Q: What does r2SCAN meta-GGA give for monoclinic YNi$_{11}$Si in C2/m?
A: The plasma frequency ω$_p$ is 3.31 eV, the root-mean-square Fermi velocity is 2.21 ×10⁵ m/s, the product of electrical resistivity ρ and carrier mean free path λ is 13.4 ×10⁻¹⁶ Ω m², the minimum plasma frequency is 2.96 eV, the ħω_p (max) is 3.49 eV and the electrical resistivity times electron mean free path (ρ·λ) for transport along the best axis is 11.4 ×10⁻¹⁶ Ω m².

Task: estimate the r2SCAN meta-GGA result for orthorhombic Ni$_2$Rh in Cmcm.
Answer: plasma frequency ω$_p$ 5.50 eV, root-mean-square Fermi velocity 4.09 ×10⁵ m/s, product of electrical resistivity ρ and carrier mean free path λ 7.79 ×10⁻¹⁶ Ω m², minimum plasma frequency 4.87 eV, ħω_p (max) 5.99 eV and electrical resistivity times electron mean free path (ρ·λ) for transport along the best axis 6.78 ×10⁻¹⁶ Ω m²